r²SCAN+U run on RbLi2PuCl6 [R-3, rhombohedral] finished: mean atoms-in-molecules (AIM) basin volume for Rb = 28.4 Å^3, mean atoms-in-molecules (AIM) basin volume for Li = 3.8 Å^3, mean atoms-in-molecules (AIM) basin volume for Pu = 20.3 Å^3, mean atoms-in-molecules (AIM) basin volume for Cl = 33.6 Å^3
r²SCAN+rVV10 run on C6H6AgClO4 [Cmcm] finished: mean atoms-in-molecules (AIM) basin volume for Ag = 19.3 Å^3, mean atoms-in-molecules (AIM) basin volume for H = 5.5 Å^3, mean atoms-in-molecules (AIM) basin volume for C = 9.8 Å^3, mean atoms-in-molecules (AIM) basin volume for O = 15.0 Å^3, mean atoms-in-molecules (AIM) basin volume for Cl = 5.6 Å^3
r²SCAN+rVV10 run on Cs3SrSn2Br9 [P-3m1, trigonal] finished: mean atoms-in-molecules (AIM) basin volume for Cs = 44.6 Å^3, mean atoms-in-molecules (AIM) basin volume for Sr = 18.4 Å^3, mean atoms-in-molecules (AIM) basin volume for Sn = 21.9 Å^3, mean atoms-in-molecules (AIM) basin volume for Br = 43.7 Å^3
r2SCAN run on FeCo5 [Cmmm, orthorhombic] finished: mean atoms-in-molecules (AIM) basin volume for Fe = 10.6 Å^3, mean atoms-in-molecules (AIM) basin volume for Co = 11.2 Å^3
r2SCAN run on Ce(AsO4)Br [C2/m, monoclinic] finished: mean atoms-in-molecules (AIM) basin volume for Ce = 16.0 Å^3, mean atoms-in-molecules (AIM) basin volume for As = 7.7 Å^3, mean atoms-in-molecules (AIM) basin volume for O = 15.4 Å^3, mean atoms-in-molecules (AIM) basin volume for Br = 33.0 Å^3
r²SCAN+rVV10 run on KAlTe2 [C2/c, monoclinic] finished: mean atoms-in-molecules (AIM) basin volume for K = 23.5 Å^3, mean atoms-in-molecules (AIM) basin volume for Al = 8.1 Å^3, mean atoms-in-molecules (AIM) basin volume for Te = 54.5 Å^3
r2SCAN run on La8O5N3 [R-3m] finished: mean atoms-in-molecules (AIM) basin volume for La = 20.6 Å^3, mean atoms-in-molecules (AIM) basin volume for O = 13.9 Å^3, mean atoms-in-molecules (AIM) basin volume for N = 15.7 Å^3
r2SCAN run on Mg3Au2Ge [P4/mmm, tetragonal] finished: mean atoms-in-molecules (AIM) basin volume for Mg = 5.9 Å^3, mean atoms-in-molecules (AIM) basin volume for Au = 30.1 Å^3, mean atoms-in-molecules (AIM) basin volume for Ge = 29.9 Å^3
r2SCAN run on Y3Mg7 [C2/m, monoclinic] finished: mean atoms-in-molecules (AIM) basin volume for Y = 23.7 Å^3, mean atoms-in-molecules (AIM) basin volume for Mg = 26.4 Å^3
r²SCAN+rVV10 run on C16H12N2NiO5 [P-1] finished: mean atoms-in-molecules (AIM) basin volume for N = 12.8 Å^3, mean atoms-in-molecules (AIM) basin volume for H = 5.5 Å^3, mean atoms-in-molecules (AIM) basin volume for Ni = 9.3 Å^3, mean atoms-in-molecules (AIM) basin volume for C = 9.9 Å^3, mean atoms-in-molecules (AIM) basin volume for O = 16.3 Å^3
r2SCAN run on Ca2Ni3P4 [P-4m2, tetragonal] finished: mean atoms-in-molecules (AIM) basin volume for Ca = 12.0 Å^3, mean atoms-in-molecules (AIM) basin volume for Ni = 12.4 Å^3, mean atoms-in-molecules (AIM) basin volume for P = 19.1 Å^3
r2SCAN run on YScRh2 [P4/mmm, tetragonal] finished: mean atoms-in-molecules (AIM) basin volume for Y = 14.3 Å^3, mean atoms-in-molecules (AIM) basin volume for Sc = 10.3 Å^3, mean atoms-in-molecules (AIM) basin volume for Rh = 24.1 Å^3
r2SCAN run on Sc2Mg7 [P-31m] finished: mean atoms-in-molecules (AIM) basin volume for Sc = 21.1 Å^3, mean atoms-in-molecules (AIM) basin volume for Mg = 23.9 Å^3
r2SCAN run on Sc4Ni2RhAu [R-3m, rhombohedral] finished: mean atoms-in-molecules (AIM) basin volume for Sc = 10.7 Å^3, mean atoms-in-molecules (AIM) basin volume for Ni = 19.9 Å^3, mean atoms-in-molecules (AIM) basin volume for Rh = 25.1 Å^3, mean atoms-in-molecules (AIM) basin volume for Au = 27.6 Å^3
r2SCAN run on TiPtAuZn [F-43m, cubic] finished: mean atoms-in-molecules (AIM) basin volume for Ti = 9.4 Å^3, mean atoms-in-molecules (AIM) basin volume for Pt = 21.3 Å^3, mean atoms-in-molecules (AIM) basin volume for Au = 20.2 Å^3, mean atoms-in-molecules (AIM) basin volume for Zn = 11.4 Å^3
r2SCAN run on LaFeCo3B [P6/mmm, hexagonal] finished: mean atoms-in-molecules (AIM) basin volume for La = 18.9 Å^3, mean atoms-in-molecules (AIM) basin volume for Fe = 13.0 Å^3, mean atoms-in-molecules (AIM) basin volume for Co = 12.7 Å^3, mean atoms-in-molecules (AIM) basin volume for B = 8.4 Å^3